Simulation summary

| Compound | Space group | Functional | Film's extinction coefficient k at 193 nm | Film's refractive index n at 193 nm |
|---|---|---|---|---|
| Cu3GeS4 | P-43m, no. 215 | r2SCAN+rVV10, with independent particles | 1.42 | 2.30 |